Computed values

compound & symmetry & theory & result \\
\hline
rhombohedral sodium rhodium oxide (NaRhO₂) & R-3m & PBEsol & volume of the unit cell (hexagonal axes) 128.4 Å³; number of formula units Z 3 \\
monoclinic GaN₅O₁₄ & C2 & r2SCAN+rVV10 & unit cell volume 485.2 Å³; number of atoms in the cell 40 \\
Ti2MoAu & Fm-3m & sX-LDA & volume of the conventional unit cell 248.4 Å³; number of atoms in the cell 16; volume per atom 15.53 Å³ \\
tetragonal magnesium indium zirconium nitride (MgInZrN₃) & P4mm & r2SCAN & unit cell volume 88.38 Å³; number of atoms in the cell 6 \\
cubic diberyllium carbide & Fm-3m & r2SCAN+rVV10 & unit-cell volume (Z = 4) 81.00 Å³ \\
γ-indium(II) selenide & R3m & optB88-vdW & cell volume (hexagonal axes, Z = 6) 370.2 Å³ \\
Al2MoO6 & C2 & r2SCAN & unit cell volume 279.7 Å³; number of atoms in the cell 18 \\
Pt4CuZnAl2 & R-3m & r2SCAN & cell volume (hexagonal axes) 336.2 Å³; number of formula units Z 3 \\
monoclinic Au₄AgIn intermetallic & P2/m & HSE06 & unit-cell volume (6 atoms) 108.9 Å³ \\
BaCaSe2 & P63/mmc & HSE06 & cell volume 246.8 Å³; number of formula units Z 2 \\
tetragonal Au₂Cu₂RbK₃Cl₄Br₈ & P-4m2 & PBEsol & unit cell volume 570.4 Å³; number of formula units Z 1 \\
orthorhombic Al₂In₃As₂Sb₃ & Imm2 & vdW-DF3-opt1 & unit cell volume 598.9 Å³; number of formula units Z 2 \\
orthorhombic KHI₂ & Pnnm & r2SCANh & unit-cell volume 329.0 Å³; number of atoms in the cell 8 \\
orthorhombic LaBaNSe & Pca2₁ & r2SCAN & volume of the conventional unit cell (16 atoms) 486.7 Å³ \\
orthorhombic SrMg₃Ga intermetallic & Cmcm & PET-MAD-S 1.6 (machine-learned potential) & unit cell volume (Z = 4) 533.5 Å³ \\
ilmenite-type zinc metasilicate & - & PBE & unit cell volume (hexagonal axes) 280.4 Å³; number of formula units Z 6 \\